Crystal & Symmetry & Theory & Result \\
\hline
Rh2S3 & Pbcn & r2SCAN meta-GGA & unit-cell volume (20 atoms) 315.0 Å³ \\
Ge4 Si1 & C2/m, #12 & r2SCAN meta-GGA & unit-cell volume 444.0 Å³; number of formula units Z 4; volume per atom 22.20 Å³ \\